First-principles data

formula  space group  functional  remark  total magnetic moment [μB per formula unit]
rhombohedral FeNi  No. 166  r2SCAN  -  3.43
rhombohedral Ni2BaSb2O8  No. 146  PBEsol  -  0.00
triclinic Mo6Zn7Ca5O30  No. 1  r2SCAN  -  0.00
trigonal GaLaBr  No. 164  r2SCAN+rVV10  -  0.00
Sb2S3  R-3m  r2SCAN+D4  -  0.00
rhombohedral BiNbCu2O6  No. 148  PBE  another spin order may be lower  2.00
hexagonal BeScC  No. 194  r2SCAN  -  0.00
t-platinum dibismuthide  -  r2SCAN+rVV10  -  0.00
trigonal VMoS2Se2  No. 156  LAK  another spin order may be lower  0.97
tetragonal Fe4Cs7As4I5  No. 123  r2SCAN  -  0.00
monoclinic FeOHCl  No. 12  r2SCAN+rVV10  -  0.00
hexagonal W2V2Ba6O17  No. 194  r2SCAN  -  0.00
orthorhombic V2Ti2NiN3  No. 59  r2SCAN  -  0.11
tetragonal NbZrBiPbO7  No. 76  r2SCANh  -  0.00
tetragonal AuCl (gold(I) chloride)  No. 141  optB86b-vdW  -  0.00
ScCr2Ge2  I4/mmm  SOGGA  -  0.00